Simulation summary

formula, symmetry, case, theory, {001} Wulff area fraction [%]
magnesium mercury zinc telluride (Mg2HgZnTe4), "I-42m, tetragonal", face: (0 0 1), r2SCAN+rVV10, 14